DFT results

DFT-r2SCAN run on Ag1 C4 N3 (R-3c) finished: cell volume V (hexagonal axes, 48 atoms) = 648.0 Å³
vdW-DF-cx run on Ag1 Ba1 Pd1 Sr1 (Amm2) finished: unit cell volume = 239.6 Å³, number of atoms in the cell = 8
MS2 run on VTa3 (P4/mmm) finished: conventional cell volume = 66.53 Å³, number of formula units Z = 1
DFT-r2SCAN run on AgCuIn2S4 (R3m) finished: unit-cell volume (hexagonal axes, 24 atoms) = 471.8 Å³
DFT-PBEsol run on Ga1 Ir2 Zr1 (I4/mmm) finished: unit cell volume = 124.4 Å³, number of formula units Z = 2, volume per atom = 15.55 Å³
Stillinger-Weber (force field) run on Cd3ZnSe4 (P3m1) finished: volume of the conventional unit cell = 210.6 Å³, number of formula units Z = 1
DFT-HSE06 run on Cu2 La1 (P6/mmm) finished: volume of the conventional unit cell = 63.63 Å³, number of atoms in the cell = 3
DFT-r2SCAN run on U3Co4Ge7 (I4/mmm) finished: volume of the unit cell (Z = 2) = 469.3 Å³, volume per atom = 16.76 Å³
DFT-PBEsol run on Mn2 Se3 (R-3) finished: volume of the conventional unit cell (hexagonal axes) = 532.4 Å³, number of formula units Z = 6
DFT-HSE06 run on Cr7 N32 Sn1 Ti1 Zn23 (Cm) finished: conventional cell volume (Z = 2) = 1481 Å³, volume per atom = 11.57 Å³
SevenNet-l3i5 (machine-learned potential) run on Ge1 Ir1 (C2/m) finished: cell volume = 259.3 Å³, number of formula units Z = 8
DFT-PBEsol run on Au1 Co1 Sn8 (C222) finished: unit cell volume (20 atoms) = 463.0 Å³
PET-OMat-S (machine-learned potential) run on Cl5 Na2 Sc1 (P4/mmm) finished: volume of the unit cell = 242.2 Å³, number of atoms in the cell = 8, volume per atom = 30.28 Å³
r2SCAN+rVV10 run on Au1 Hf1 Mn1 Ti1 (P4mm) finished: volume of the unit cell = 63.97 Å³, number of formula units Z = 1
PET-OMat-S (machine-learned potential) run on LaLuO3 (P3m1) finished: conventional cell volume = 73.50 Å³, number of formula units Z = 1
DFT-r2SCAN run on Cs8 Cu2 K2 O4 S1 Te1 (I4/mmm) finished: unit cell volume (Z = 2) = 1259 Å³, volume per atom = 34.97 Å³
DFT-PBEsol run on Al7 As5 Sb2 (I-4m2) finished: unit cell volume = 687.3 Å³, number of formula units Z = 2
DFT-r2SCAN run on Fe5 Pt4 (I4/mmm) finished: unit cell volume = 248.2 Å³, number of atoms in the cell = 18
DFT (LDA) run on Hg6 S5 Se1 (P1) finished: cell volume (12 atoms) = 268.0 Å³
DFT-r2SCAN run on Cr1 Si2 Ti1 (Immm) finished: unit cell volume (Z = 12) = 647.5 Å³
PET-MAD-S 1.6+D3(BJ) (machine-learned potential) run on ScAl2F9 (P4/mmm) finished: unit cell volume (12 atoms) = 160.0 Å³
DFT-PBE run on Nb3 Si2 Ta3 (R32) finished: unit cell volume (hexagonal axes) = 404.1 Å³, number of formula units Z = 3
PET-MAD-S 1.6+D3(BJ) (machine-learned potential) run on Cl1 F2 Rb1 (C2/m) finished: conventional cell volume (Z = 2) = 184.3 Å³
DFT-r2SCAN run on Al1 Co28 (I-43m) finished: unit cell volume (Z = 2) = 633.9 Å³
rVV10 run on Sr2CaWO6 (P21/c) finished: conventional cell volume = 284.2 Å³, number of atoms in the cell = 20
GFN1-xTB (tight binding) run on Ti3CoS6 (R-3) (remark: doubtful: it relaxed to a cell whose proportions differ from the given one's by over 8%) finished: cell volume (hexagonal axes) = 483.4 Å³, number of atoms in the cell = 30
HISS+SOC run on As4 Ga5 P1 (Imm2) finished: unit cell volume = 438.2 Å³, number of atoms in the cell = 20
BLYP run on K1 Li1 Te1 (P-6m2) finished: cell volume = 101.9 Å³, number of formula units Z = 1
HISS+SOC run on C1 Nb1 Ti1 (R3m) finished: unit cell volume (hexagonal axes) = 120.3 Å³, number of atoms in the cell = 9
GFN1-xTB (tight binding) run on C1 N1 Ti2 (Pmmn) finished: unit cell volume = 76.16 Å³, number of formula units Z = 2, volume per atom = 9.521 Å³
r2SCAN+rVV10 run on C8H5NiS3Se2 (P21) finished: volume of the unit cell (38 atoms) = 546.1 Å³
DFT-HSE06 run on C3 N2 Nb6 (C2/m) finished: unit-cell volume (22 atoms) = 258.3 Å³, volume per atom = 11.74 Å³